Simulation summary

[r2SCAN] Tl2PuTa3O12 (R-3m): cell volume (hexagonal axes) = 878.6 Å³, number of atoms in the cell = 54
[r²SCAN+U] CuMn2O5 (C2/c): cell volume (32 atoms) = 309.1 Å³
[r²SCAN+rVV10] RbTlBr3 (C2/m): cell volume (Z = 4) = 654.0 Å³
[PET-OMAD-S (machine-learned potential)] HgIn (R-3m): cell volume (hexagonal axes, 6 atoms) = 147.2 Å³